First-principles data

InTlS2-III by r2SCAN → distance to the next valence band 0.77 eV
CdTlK2Br6 (space group #14) by r2SCAN+rVV10 → resistivity times mean free path along worst axis 95.3 ×10⁻¹⁶ Ω m²
ZnMg2Ba (space group #160) by r2SCAN → mean Bader basin volume (Ba) 36.1 Å³, mean Bader basin volume (Mg) 18.5 Å³, mean Bader basin volume (Zn) 52.2 Å³
RhWTaTi (space group #99) by r2SCAN → absorption of a small sphere in water (400 to 700 nm) 12 μm²/μm³, absorption of a small sphere in water (700 to 1350 nm) 3.0 μm²/μm³
Ni4GdB (space group #191) by r2SCAN → states at the Fermi level 0.36 per eV per atom
C16H15NO3S (space group #2) by r2SCAN+rVV10 → electron density of states mass 11 m_e, effective density of conduction states at 300 K 9.7e+20 per cm³, distance to the next conduction band 0.02 eV, hole mass 8.4 m_e, hole density of states mass 7.0 m_e, effective density of valence states at 300 K 4.6e+20 per cm³
PbBa2Te3 (space group #164) by PBE0-1/3 → computed smallest direct gap 3.361 eV
Al2GaSc2 (space group #127) by r2SCAN → mean interband ε2 from 800 to 2500 nm 36
interface of Hg0.6875Zn0.3125S0.1875Se0.8125 with CdTe0.1875Se0.8125 grown on GaSb(001) by HSE06 + SOC → electron barrier from the first layer into the second 0.692 eV, hole barrier from the first layer into the second 0.139 eV, computed first layer's gap 0.358 eV, computed second layer's gap 1.19 eV
type-I clathrate Si (space group #223) by r2SCAN → mean Bader charge (Si) 0.00 e
Al2CaSiO6 (space group #5) by r2SCAN shifted to the HSE06 gap → onset of direct absorption at 1 per μm 6.82 eV, computed onset above band gap 0.29 eV, onset of direct absorption at 10 per μm 7.87 eV, direct absorption at 589 nm 0.00 per μm, efficiency of an ideal solar cell 0.5 μm thick by direct absorption 0.0 %
Ir2Y3Si4 (space group #12) by r2SCAN → unscreened plasma energy of free electrons 3.82 eV, least unscreened plasma energy over polarisations 2.23 eV, lowest plasmon 16.35 eV, plasmonic quality −ε1/ε2 at 633 nm 0.16, sunlight absorbed by an opaque piece 47 %, daylight through a 10 nm film 38 %
Ag2ErTbSe4 (space group #35), F_Se, Wyck. 4d, x/a = 0.2, y/b = 0, z/c = 0.72 by r2SCAN with HSE06 band edges (remark: further charges may be stable; 4f levels left out) → transition level above valence band (+1/-1) 1.65 eV, transition level below conduction band (+1/-1) 0.17 eV
interface of Al0.9375In0.0625N with Ga0.6875Al0.3125N grown on AlN(10−10) by HSE06 + SOC (remark: this method failed a lab check: barrier for holes) → hole barrier from the first layer into the second -0.472 eV
Ni9FeV2 (space group #123) by r2SCAN + SOC → orbital moments (spins along c, V) -0.012 μB, orbital moments (spins along a, V) -0.002 μB
ordered Al0.5Ga0.5SbO4 (space group #3), (001) in-plane biaxial strain of +1%, no out-of-plane cell relaxation by r2SCAN-L → computed smallest direct gap 2.020 eV